First-principles data

rhombohedral Tl4Sc3USe8 (#166) was studied in r2SCAN+rVV10, where its energy above hull equals 18 meV/atom, its cohesive energy equals 4.48 eV/atom, its density equals 7.07 g/cm³ and its formation energy with spin-orbit coupling equals -1.335 eV/atom.
rhombohedral CaLaY2 (#166) was studied in DFT-r2SCAN, where its site moments (La) equals -0.04 μB and its site moments (Y) equals 0.14 μB.
Within r2SCAN+U, tetragonal CuCoAlO4 (#76) is found to have a field gradient Vzz (Cu) of -25.9 ×10²¹ V/m², a field gradient's asymmetry (Cu) of 0.59, a quadrupole coupling size (Cu) of 138 MHz, a highest NQR line (Cu) of 72.8 MHz, a field gradient Vzz (Co) of 0.96 ×10²¹ V/m² and a field gradient's asymmetry (Co) of 0.96.
Within r2SCAN+rVV10, triclinic C17H14N2O3 (#2) is found to have a distance to the next valence band of 0.28 eV.
Within r2SCAN+rVV10, CsTl2AsCl6 (R-3) is found to have an energy above hull of 87 meV/atom, a cohesive energy of 2.91 eV/atom, a density of 4.21 g/cm³ and a formation energy with spin-orbit coupling of -1.235 eV/atom.
schiavinatoite (NbBO4) was studied in DFT-r2SCAN, where its density equals 5.23 g/cm³, its energy above competing phases equals -53 meV/atom and its cohesive energy equals 6.80 eV/atom. In experiments on it, the density is 5.27 g/cm³ (zircon type, X-ray density).
A (010)-oriented surface of wurtz-kesterite Ag2ZnSiS4 was studied in DFT-r2SCAN, where its surface energy equals 0.28 J/m².
Within DFT-HSE06, a Ca vacancy defect in triclinic CaSi2O5 (on the 2i (0.32, 0.96, 0.32) site) is found to have a transition level above valence band (0/-1) of 0.91 eV, a transition level below conduction band (0/-1) of 6.03 eV, a transition level above valence band (-1/-2) of 1.58 eV and a transition level below conduction band (-1/-2) of 5.36 eV.
monoclinic Ba2SnGe (#11) was studied in DFT-r2SCAN, where its interband ε2 (3 eV) equals 14 and its interband ε2 (5 eV) equals 5.5.
orthorhombic Sc3Ni4Si4 (#71) was studied in DFT-r2SCAN, where its rms displacement along one axis at 0 K (Sc) equals 0.044 Å, its rms displacement along one axis at 0 K (Ni) equals 0.041 Å and its rms displacement along one axis at 0 K (Si) equals 0.046 Å.
Within DFT-r2SCAN, orthorhombic ZrTi2Sn (#63) is found to have a states at Fermi level with spin-orbit coupling of 0.52 per eV per atom.
orthorhombic CuPtO2 (#47) was studied in r2SCAN+U, where its computed band gap equals 0.00 eV.
Within r2SCAN with HSE06 band edges, Tm incorporated on the Sb sublattice in trigonal CsSb(PO4)2 (#147) (remark: further charges may be stable) is found to have a unpaired electrons outside 4f shells (charge -1) of 1 and a unpaired electrons outside 4f shells (charge -2) of 0.00.
monoclinic MgFeCr4O8 (#8) was studied in r2SCAN+U and HSE06, where its largest shear thickness coupling k2 equals 0.7 %, its largest clamped film e31f equals 0.29 C/m² and its largest harvesting figure equals 0.87 GPa.
F incorporated on the O sublattice in N-wollastonite (YSiO2N) (#15) (8f site, fractional coordinates 0.14, 0.15, 0.2) was studied in DFT-HSE06 (remark: further charges may be stable; By its imaginary polar vibration the perfect crystal would distort at 0 K, and these numbers are for the undistorted form), where its transition level above valence band (+1/-1) equals 4.21 eV and its transition level below conduction band (+1/-1) equals 1.56 eV.
Within r2SCAN+rVV10, C37H28O4 (I-4) is found to have an electron effective mass of 11.00 electron masses.